Within DFT-r2SCAN, BiCdS2Cl (space group Pnma) is found to have a frequency of the highest phonon mode of 315 1/cm, an average phonon frequency of 152 1/cm, a Debye temp. (from avg. phonon frequency) of 292 K, a largest frequency gap in the phonon band structure of 7 1/cm, a zero-point energy (ZPE) of 28.3 meV/atom and a heat capacity per unit mass at constant volume and 298 K of 0.280 J/g·K.
Within r2SCAN+U, Cu2MnF8 (space group I-42m) (remark: has imaginary modes; may be too low, without LO-TO splitting) is found to have a frequency of the highest phonon mode of 509 1/cm.
Co2NbGa (space group Fm-3m) was studied in DFT-r2SCAN, where its frequency of the highest phonon mode equals 273 1/cm, its average phonon frequency equals 194 1/cm, its Debye temp. (from avg. phonon frequency) equals 371 K, its largest frequency gap in the phonon band structure equals 0 1/cm, its zero-point energy (ZPE) equals 36.0 meV/atom and its heat capacity per unit mass at constant volume and 298 K equals 0.330 J/g·K.
AuGaO2 (space group P63/mmc) was studied in DFT-r2SCAN (remark: may be too low, without LO-TO splitting), where its frequency of the highest phonon mode equals 720 1/cm.
ZrTiAs (space group I4/mmm) was studied in DFT-r2SCAN, where its frequency of the highest phonon mode equals 353 1/cm, its average phonon frequency equals 202 1/cm, its Debye temp. (from avg. phonon frequency) equals 387 K, its largest frequency gap in the phonon band structure equals 0 1/cm, its zero-point energy (ZPE) equals 37.6 meV/atom and its heat capacity per unit mass at constant volume and 298 K equals 0.321 J/g·K.
Ni(VO)2(PO4)2 (space group P21/c) was studied in r2SCAN+U, where its frequency of the highest phonon mode equals 1221 1/cm, its highest longitudinal-optic mode frequency at the Brillouin zone centre equals 1220 1/cm, its average phonon frequency equals 485 1/cm, its Debye temp. (from avg. phonon frequency) equals 930 K, its largest frequency gap in the phonon band structure equals 149 1/cm and its zero-point energy (ZPE) equals 90.2 meV/atom.
Within r2SCAN+rVV10, LaInS3 (space group P21/m) is found to have a frequency of the highest phonon mode of 382 1/cm, a highest longitudinal-optic mode frequency at the Brillouin zone centre of 382 1/cm, an average phonon frequency of 176 1/cm, a Debye temp. (from avg. phonon frequency) of 338 K, a largest frequency gap in the phonon band structure of 0 1/cm and a zero-point energy (ZPE) of 32.8 meV/atom.
K2SrP2O6 (space group C2/m) was studied in DFT-r2SCAN, where its frequency of the highest phonon mode equals 1159 1/cm, its highest longitudinal-optic mode frequency at the Brillouin zone centre equals 1158 1/cm, its average phonon frequency equals 389 1/cm, its Debye temp. (from avg. phonon frequency) equals 746 K, its largest frequency gap in the phonon band structure equals 248 1/cm and its zero-point energy (ZPE) equals 72.4 meV/atom.
MgRu2O6 (space group P-31m) was studied in DFT-r2SCAN, where its frequency of the highest phonon mode equals 681 1/cm, its highest longitudinal-optic mode frequency at the Brillouin zone centre equals 658 1/cm, its average phonon frequency equals 377 1/cm, its Debye temp. (from avg. phonon frequency) equals 724 K, its largest frequency gap in the phonon band structure equals 24 1/cm and its zero-point energy (ZPE) equals 70.2 meV/atom.
Within DFT-r2SCAN, Y6TeO12 (space group R-3) is found to have a frequency of the highest phonon mode of 702 1/cm, an average phonon frequency of 345 1/cm, a Debye temp. (from avg. phonon frequency) of 661 K, a largest frequency gap in the phonon band structure of 0 1/cm, a zero-point energy (ZPE) of 64.1 meV/atom and a heat capacity per unit mass at constant volume and 298 K of 0.433 J/g·K.
Within r2SCAN+rVV10, Ba2MgAs2 (space group Cmc21) is found to have a frequency of the highest phonon mode of 277 1/cm, a highest longitudinal-optic mode frequency at the Brillouin zone centre of 277 1/cm, an average phonon frequency of 129 1/cm, a Debye temp. (from avg. phonon frequency) of 247 K, a largest frequency gap in the phonon band structure of 20 1/cm and a zero-point energy (ZPE) of 24.0 meV/atom.
Within DFT-r2SCAN, Ni4GeSi3 (space group P21/m) is found to have a frequency of the highest phonon mode of 402 1/cm, an average phonon frequency of 242 1/cm, a Debye temp. (from avg. phonon frequency) of 464 K, a largest frequency gap in the phonon band structure of 0 1/cm, a zero-point energy (ZPE) of 45.0 meV/atom and a heat capacity per unit mass at constant volume and 298 K of 0.450 J/g·K.
RbH2PO2 (space group Pnma) was studied in DFT-r2SCAN, where its frequency of the highest phonon mode equals 2351 1/cm, its highest longitudinal-optic mode frequency at the Brillouin zone centre equals 2351 1/cm, its average phonon frequency equals 680 1/cm, its Debye temp. (from avg. phonon frequency) equals 1304 K, its largest frequency gap in the phonon band structure equals 1053 1/cm and its zero-point energy (ZPE) equals 126.5 meV/atom.
BiAuO3 (space group Pnma) was studied in r2SCAN+rVV10, where its frequency of the highest phonon mode equals 655 1/cm, its highest longitudinal-optic mode frequency at the Brillouin zone centre equals 655 1/cm, its average phonon frequency equals 302 1/cm, its Debye temp. (from avg. phonon frequency) equals 580 K, its largest frequency gap in the phonon band structure equals 27 1/cm and its zero-point energy (ZPE) equals 56.2 meV/atom.
BaCa2AgF8 (space group P-1) was studied in DFT-r2SCAN, where its frequency of the highest phonon mode equals 475 1/cm, its highest longitudinal-optic mode frequency at the Brillouin zone centre equals 475 1/cm, its average phonon frequency equals 221 1/cm, its Debye temp. (from avg. phonon frequency) equals 424 K, its largest frequency gap in the phonon band structure equals 0 1/cm and its zero-point energy (ZPE) equals 41.1 meV/atom.
Within DFT-r2SCAN, La2TiS5 (space group Pnma) is found to have a frequency of the highest phonon mode of 358 1/cm, a highest longitudinal-optic mode frequency at the Brillouin zone centre of 358 1/cm, an average phonon frequency of 199 1/cm, a Debye temp. (from avg. phonon frequency) of 382 K, a largest frequency gap in the phonon band structure of 0 1/cm and a zero-point energy (ZPE) of 37.1 meV/atom.
Within r2SCAN+U, ZnMnF4 (space group P21/c) is found to have a frequency of the highest phonon mode of 503 1/cm, an average phonon frequency of 247 1/cm, a Debye temp. (from avg. phonon frequency) of 475 K, a largest frequency gap in the phonon band structure of 0 1/cm, a zero-point energy (ZPE) of 46.0 meV/atom and a heat capacity per unit mass at constant volume and 298 K of 0.665 J/g·K.
SrCoO3 (space group Pna21) was studied in r2SCAN+U, where its frequency of the highest phonon mode equals 692 1/cm, its highest longitudinal-optic mode frequency at the Brillouin zone centre equals 687 1/cm, its average phonon frequency equals 353 1/cm, its Debye temp. (from avg. phonon frequency) equals 677 K, its largest frequency gap in the phonon band structure equals 0 1/cm and its zero-point energy (ZPE) equals 65.6 meV/atom.
HfNbO4 (space group I41md) was studied in DFT-r2SCAN (remark: may be too low, without LO-TO splitting), where its frequency of the highest phonon mode equals 802 1/cm.
BaSrSi (space group Pnma) was studied in DFT-r2SCAN (remark: may be too low, without LO-TO splitting), where its frequency of the highest phonon mode equals 236 1/cm.
Within DFT-r2SCAN, Ba2YCu5S6 (space group C2/m) is found to have a frequency of the highest phonon mode of 386 1/cm, a highest longitudinal-optic mode frequency at the Brillouin zone centre of 386 1/cm, an average phonon frequency of 165 1/cm, a Debye temp. (from avg. phonon frequency) of 317 K, a largest frequency gap in the phonon band structure of 38 1/cm and a zero-point energy (ZPE) of 30.7 meV/atom.
Within DFT-r2SCAN, Li2PdO2 (space group Immm) is found to have a frequency of the highest phonon mode of 675 1/cm, a highest longitudinal-optic mode frequency at the Brillouin zone centre of 675 1/cm, an average phonon frequency of 376 1/cm, a Debye temp. (from avg. phonon frequency) of 721 K, a largest frequency gap in the phonon band structure of 0 1/cm and a zero-point energy (ZPE) of 69.9 meV/atom.
Rb2ScSi4O10F (space group I4/m) was studied in DFT-r2SCAN, where its frequency of the highest phonon mode equals 1181 1/cm, its highest longitudinal-optic mode frequency at the Brillouin zone centre equals 1181 1/cm, its average phonon frequency equals 454 1/cm, its Debye temp. (from avg. phonon frequency) equals 871 K, its largest frequency gap in the phonon band structure equals 209 1/cm and its zero-point energy (ZPE) equals 84.5 meV/atom.
Within DFT-r2SCAN, BaP10 (space group Cmc21) is found to have a frequency of the highest phonon mode of 484 1/cm, an average phonon frequency of 269 1/cm, a Debye temp. (from avg. phonon frequency) of 517 K, a largest frequency gap in the phonon band structure of 72 1/cm, a zero-point energy (ZPE) of 50.1 meV/atom and a heat capacity per unit mass at constant volume and 298 K of 0.519 J/g·K.
Within r2SCAN+rVV10, Ca2MgBi2 (space group Cmc21) is found to have a frequency of the highest phonon mode of 279 1/cm, a highest longitudinal-optic mode frequency at the Brillouin zone centre of 263 1/cm, an average phonon frequency of 130 1/cm, a Debye temp. (from avg. phonon frequency) of 249 K, a largest frequency gap in the phonon band structure of 31 1/cm and a zero-point energy (ZPE) of 24.1 meV/atom.
Within DFT-r2SCAN, LaAl12O19 (space group P63mc) (remark: has imaginary modes; may be too low, without LO-TO splitting) is found to have a frequency of the highest phonon mode of 859 1/cm.
KCoPO4·H2O (space group Pc) was studied in r2SCAN+U, where its frequency of the highest phonon mode equals 3544 1/cm, its highest longitudinal-optic mode frequency at the Brillouin zone centre equals 3544 1/cm, its average phonon frequency equals 673 1/cm, its Debye temp. (from avg. phonon frequency) equals 1292 K, its largest frequency gap in the phonon band structure equals 1856 1/cm and its zero-point energy (ZPE) equals 125.2 meV/atom.
Within r2SCAN+U, La2CoMnO6 (space group P21/c) is found to have a frequency of the highest phonon mode of 658 1/cm, an average phonon frequency of 318 1/cm, a Debye temp. (from avg. phonon frequency) of 611 K, a largest frequency gap in the phonon band structure of 17 1/cm, a zero-point energy (ZPE) of 59.2 meV/atom and a heat capacity per unit mass at constant volume and 298 K of 0.411 J/g·K.
Within DFT-r2SCAN, Sc2RuAl3 (space group P63/mmc) is found to have a frequency of the highest phonon mode of 477 1/cm, an average phonon frequency of 227 1/cm, a Debye temp. (from avg. phonon frequency) of 435 K, a largest frequency gap in the phonon band structure of 25 1/cm, a zero-point energy (ZPE) of 42.1 meV/atom and a heat capacity per unit mass at constant volume and 298 K of 0.493 J/g·K.
InGa3N4 (space group Cm) was studied in DFT-r2SCAN, where its frequency of the highest phonon mode equals 715 1/cm, its highest longitudinal-optic mode frequency at the Brillouin zone centre equals 715 1/cm, its average phonon frequency equals 394 1/cm, its Debye temp. (from avg. phonon frequency) equals 755 K, its largest frequency gap in the phonon band structure equals 173 1/cm and its zero-point energy (ZPE) equals 73.2 meV/atom.
Al5C3N (space group P63mc) was studied in DFT-r2SCAN, where its frequency of the highest phonon mode equals 908 1/cm, its highest longitudinal-optic mode frequency at the Brillouin zone centre equals 898 1/cm, its average phonon frequency equals 484 1/cm, its Debye temp. (from avg. phonon frequency) equals 929 K, its largest frequency gap in the phonon band structure equals 30 1/cm and its zero-point energy (ZPE) equals 90.1 meV/atom.
Ca2AlNbO6 (space group P21/c) was studied in DFT-r2SCAN, where its frequency of the highest phonon mode equals 831 1/cm, its average phonon frequency equals 374 1/cm, its Debye temp. (from avg. phonon frequency) equals 717 K, its largest frequency gap in the phonon band structure equals 105 1/cm, its zero-point energy (ZPE) equals 69.5 meV/atom and its heat capacity per unit mass at constant volume and 298 K equals 0.635 J/g·K.